Computed values

KNbO₃ [P4mm, #99] / HSE06 / cell volume V (Z = 1): 64.69 Å³ / volume per atom: 12.94 Å³
Gd4LuSc3O12 [P-1] / r2SCAN / unit cell volume: 560.4 Å³ / number of atoms in the cell: 40 / volume per atom: 14.01 Å³
Mg4HgSSe4 [R3m] / PBEsol / cell volume (hexagonal axes): 778.4 Å³ / number of atoms in the cell: 30
Al₄HgSSb₄ [R3m, #160] / HSE06 / unit-cell volume (hexagonal axes, Z = 3): 861.0 Å³ / volume per atom: 28.70 Å³
Lu(OH)₃·H₂O [P1, #1] / r²SCAN+D4 / unit cell volume (Z = 1): 83.80 Å³ / volume per atom: 8.380 Å³
Ca5AuBi3 [P63/mcm] / r2SCAN / unit cell volume: 540.5 Å³ / number of atoms in the cell: 18 / volume per atom: 30.03 Å³
Mo₃S₄Se₂ [P3m1, #156] / rVV10 / conventional cell volume (9 atoms): 173.7 Å³
Al₇Ir [Pmmm, #47] / PBEsol / cell volume (8 atoms): 121.7 Å³
Nb2AlC MAX phase [P63/mmc] / r2SCAN / cell volume: 116.4 Å³ / number of atoms in the cell: 8
Pb₂SSe [R3̄m, #166] / PBEsol / cell volume (hexagonal axes): 324.2 Å³ / number of formula units Z: 3 / volume per atom: 27.02 Å³
Al₂C₄Mo₃Ta₃ [P3̄m1, #164] / r²SCAN+SOC / unit cell volume (Z = 1): 153.6 Å³
K2Nd2US6 [C2/m] / r²SCAN+rVV10 / conventional cell volume (22 atoms): 647.7 Å³ / volume per atom: 29.44 Å³